DFT results

Nb3S4 in P63/m, hexagonal by PBEsol -> unit cell volume (14 atoms) 262.2 Å³, volume per atom 18.73 Å³
Ir2Zn3Sn5 in P-3m1 by r2SCAN -> cell volume (80 atoms) 1793 Å³
Na3TeO3F3 in R3, rhombohedral by r2SCAN+rVV10 -> unit cell volume (hexagonal axes) 391.5 Å³, number of atoms in the cell 30, volume per atom 13.05 Å³
Ru8Ni in I4/mmm, tetragonal by PET-OMat-S (machine-learned potential) -> unit-cell volume (18 atoms) 243.5 Å³, volume per atom 13.53 Å³
Li2AgInCl6 in R3, rhombohedral by MACE-MPA-0 (machine-learned potential) -> unit cell volume (hexagonal axes, 30 atoms) 680.4 Å³
HgTe in F-43m, cubic by MACE-MPA-0+D3(BJ) (machine-learned potential) -> unit-cell volume (8 atoms) 283.4 Å³
Y2MnZnC in P4/mmm, tetragonal by PET-OMat-S (machine-learned potential) -> cell volume (5 atoms) 91.88 Å³
Ca2ZrS2Se2 in I4/mmm, tetragonal by PET-MAD-S 1.6 (machine-learned potential) -> unit cell volume (Z = 2) 363.1 Å³
TiTaSi2 in P-6m2, hexagonal by PBE -> cell volume (Z = 1) 62.04 Å³
Ru3CuAl4 in P4/mmm, tetragonal by PET-OMAD-S (machine-learned potential) -> volume of the unit cell 104.4 Å³, number of formula units Z 1, volume per atom 13.05 Å³
Ge7C in P-43m, cubic by PET-OMat-S (machine-learned potential) -> volume of the unit cell (8 atoms) 164.0 Å³
Mg4S2SeTe in Amm2, orthorhombic by PBEsol -> unit cell volume 414.0 Å³, number of formula units Z 2, volume per atom 25.88 Å³